{"formula": "moly disulfide", "sg": "P-6m2", "xc": "r2SCAN+D4", "net magnetization [μB/atom]": 0.00}
{"formula": "orthorhombic LuFeO3", "experiment": "saturation moment per atom = 0.0108 μB (orthoferrite, in a saturating field, weak ferromagnetic moment of canted antiferromagnet)", "xc": "r2SCAN+U", "net magnetization [μB/atom]": 0.00}